Simulation summary

| formula | symmetry | theory | result |
|---|---|---|---|
| monoclinic AlN3Sc2 | C2/m | HSE06 hybrid DFT | unit-cell volume 248.4 Å³; number of formula units Z 4; volume per atom 10.35 Å³ |
| tetragonal Bi2Cu2O2SSe | P4mm | r²SCAN+D3(BJ) | unit-cell volume 131.3 Å³; number of atoms in the cell 8 |
| orthorhombic CaClCs2I3 | Immm | SevenNet-l3i5 (machine-learned potential) | unit cell volume (Z = 2) 671.0 Å³ |
| tetragonal CsI5Pb2 | I4/mcm | r²SCAN+rVV10 | cell volume 1290 Å³; number of atoms in the cell 32; volume per atom 40.30 Å³ |